1. tetragonal CHN [No. 107], P = 3 GPa: PET-OMAD-S+D3(BJ) (machine-learned potential) frequency of the lowest Γ-point optical mode (negative values denote imaginary frequencies) 280.6 cm-1
2. HfS3 [P21/m]: DFT (LDA) frequency of the lowest Γ-point optical mode (negative values denote imaginary frequencies) 74.46 cm-1
3. intermetallic FeAu2Rh [No. 119], P = 4 GPa: DFT-r2SCAN frequency of the lowest Γ-point optical mode (negative values denote imaginary frequencies) 118.3 cm-1
4. V5Mg [Cmmm], on the lattice of V5Al: DFT-r2SCAN frequency of the lowest Γ-point optical mode (negative values denote imaginary frequencies) 137.3 cm-1
5. intermetallic AgZr3 [No. 139]: DFT-HSE06 frequency of the lowest Γ-point optical mode (negative values denote imaginary frequencies) 67.05 cm-1
6. Ti2Ag [I4/mmm]: SevenNet-l3i5 (machine-learned potential) frequency of the lowest Γ-point optical mode (negative values denote imaginary frequencies) 106.2 cm-1
7. Hg2SeTe [P3m1], +0.75% uniaxial strain along [1-100]: DFT-r2SCAN frequency of the lowest Γ-point optical mode (negative values denote imaginary frequencies) 15.75 cm-1
8. K6OTe2 [Fm-3m]: MACE-MPA-0 (machine-learned potential) frequency of the lowest Γ-point optical mode (negative values denote imaginary frequencies) -36.22 cm-1
9. calcium gallium oxide (Ca3Ga2O6) [No. 139], P = 9 GPa: DFT-r2SCAN frequency of the lowest Γ-point optical mode (negative values denote imaginary frequencies) 102.3 cm-1, average high-frequency dielectric constant 3.699, static refractive index n(0) averaged over directions 1.923
10. Al1 Au1 Mg3 Pt1 Y3 [No. 174]: MACE-MPA-0 (machine-learned potential) frequency of the lowest Γ-point optical mode (negative values denote imaginary frequencies) 70.95 cm-1
11. intermetallic CuAg2Sn [No. 139]: DFT-r2SCAN frequency of the lowest Γ-point optical mode (negative values denote imaginary frequencies) 78.67 cm-1
12. NiSeTe [P213]: PET-OMat-S (machine-learned potential) frequency of the lowest Γ-point optical mode (negative values denote imaginary frequencies) 73.42 cm-1
13. In4Al2PAs5 [P3m1]: DFT-PBEsol frequency of the lowest Γ-point optical mode (negative values denote imaginary frequencies) 29.76 cm-1
14. intermetallic Co4CuAgAl2 [No. 65], (001) plane strained biaxially by +4.5%, remaining dimensions unchanged: DFT-PBEsol frequency of the lowest Γ-point optical mode (negative values denote imaginary frequencies) -44.54 cm-1
15. O8 Si2 Ta1 Y1 [No. 119]: DFT-PBEsol frequency of the lowest Γ-point optical mode (negative values denote imaginary frequencies) 114.8 cm-1, average high-frequency dielectric constant 4.181, static refractive index n(0) averaged over directions 2.045, optical birefringence (extraordinary minus ordinary) 0.083
16. TaGeP [P4/nmm]: DFT-PBEsol frequency of the lowest Γ-point optical mode (negative values denote imaginary frequencies) 90.91 cm-1
17. Zr2Ni2AlSb [I-42d]: DFT-PBEsol frequency of the lowest Γ-point optical mode (negative values denote imaginary frequencies) 105.4 cm-1
18. C1 Si3 [No. 12]: GFN1-xTB (tight binding) frequency of the lowest Γ-point optical mode (negative values denote imaginary frequencies) 53.65 cm-1
19. Cd1 P1 Pb1 Sb1 [No. 24]: PET-OMat-S (machine-learned potential) frequency of the lowest Γ-point optical mode (negative values denote imaginary frequencies) 35.75 cm-1
20. cesium magnesium titanium telluride (Cs2MgTiTe4) [No. 121]: PET-OMat-S (machine-learned potential) frequency of the lowest Γ-point optical mode (negative values denote imaginary frequencies) 29.37 cm-1
21. yttrium silver sulfide (YAgS2) [No. 164]: DFT (LDA) frequency of the lowest Γ-point optical mode (negative values denote imaginary frequencies) 40.36 cm-1
22. ordered Sn0.25Si0.75O2 [No. 12]: DFT-r2SCAN frequency of the lowest Γ-point optical mode (negative values denote imaginary frequencies) 181.6 cm-1, directionally averaged lattice thermal conductivity κ_L at 300 K 18.43 W/m-K, average κ_L at 300 K (isotopically pure) 18.92 W/m-K
23. IrRhPt10 [I4/mmm]: SevenNet-0 (machine-learned potential) frequency of the lowest Γ-point optical mode (negative values denote imaginary frequencies) 41.46 cm-1
24. Mg2 S3 Te2 Zn3 [No. 160], under uniaxial strain of +2% in the [1-100] direction: DFT-r2SCAN frequency of the lowest Γ-point optical mode (negative values denote imaginary frequencies) 29.40 cm-1